r2SCAN run on Sc₂HfTiN₄ in P2/m, monoclinic finished: unscreened free-carrier plasma energy ħω_p = 5.64 eV, minimum unscreened plasma energy over polarizations = 5.47 eV, lowest bulk plasmon energy = 2.22 eV, width of the transparent region above the plasmon frequency = 0.00 eV, plasmonic quality factor −ε1/ε2 at 633 nm = 1.2, solar absorptivity of the opaque material = 41 %
r²SCAN+rVV10 run on C₂₂H₂₂Cl₂S₂ in P1̄, triclinic finished: shortest C–H bond length = 1.08 angstrom, shortest C–C bond length = 1.37 angstrom, shortest C–S bond length = 1.72 angstrom, shortest C–Cl bond length = 1.73 angstrom
r²SCAN+rVV10 run on Cs₅GeAs₃ in Pnma, orthorhombic finished: square root of the per-axis mean-square displacement (MSD) of Cs at 298 K = 0.177 angstrom, square root of the per-axis mean-square displacement (MSD) of Ge at 298 K = 0.129 angstrom, square root of the per-axis mean-square displacement (MSD) of As at 298 K = 0.153 angstrom
r²SCAN+rVV10 shifted to the HSE06 gap run on Ag₂SnTeS₂ in Cmc2₁, orthorhombic finished: calculated E_onset − Eg = 0.03 eV, direct absorption edge (α = 10 μm⁻¹) = 2.04 eV, direct absorption coefficient at 589 nm = 12 per μm, η_max of an ideal 0.5 μm thick solar cell (direct transitions only) = 31.6 %
PBEsol run on iron disilicide (FeSi₂) in P4/mmm, tetragonal finished: density of electronic states g(E) within roughly 0.4 eV on either side of the Fermi level = 0.409 states/eV per atom
SevenNet-0 (machine-learned potential) run on Zr4C2SiSn in P-6m2, neutral Si-on-C antisite, 32-atom cell, from the pure elements finished: ΔEf = 2.0 eV
r²SCAN with HSE06 band edges run on SrBe₂N₂ in I4/mcm, tetragonal, Sr vacancy (V_Sr) (remark: further charges may be stable) finished: no. of unpaired electrons for defect charge -1 = 1, no. of unpaired electrons for defect charge -2 = 0.00
r²SCAN+U run on ZnNi2WO6 in R3 finished: elastic tensor component C15 = 5.3 GPa